r2SCAN+rVV10 run on Pbcn Rh2O3(100) on R-3c LaAlO3(01-12) finished: minimum atom–atom distance between film and substrate = 1.99 angstrom
r2SCAN+rVV10 run on Ca3Sb2Y (space group #71) finished: mean imaginary dielectric constant ε₂ due to interband transitions at wavelengths of 800 to 2500 nm = 5.8